Compound & Method & Remark & Change in threshold voltage [V] & Additional thickness [Å] & Energy per cation relative to the crystalline oxide [eV] \\
\hline
amorphous SiO2/largely crystalline HfO2 with an oxide layer of 75% Mg and 25% Ca & r²SCAN & a learned potential made the glass & -0.391 & 1.641 & -0.111 \\
a-SiO$_{2}$/largely crystalline HfO$_{2}$ stack with a dipole layer of PaO_x & r²SCAN & a learned potential made the glass & -0.263 & 3.316 & 0.226 \\
amorphous SiO2/HfO2 with an oxide layer of 50% Tc and 50% Ti & r²SCAN & a learned potential made the glass & -0.186 & 4.29 & -0.008 \\
amorphous SiO$_{2}$/predominantly crystalline HfO$_{2}$ with an oxide layer of 50% lithium and 50% scandium & r²SCAN & a learned potential made the glass & -0.654 & 1.522 & -0.225 \\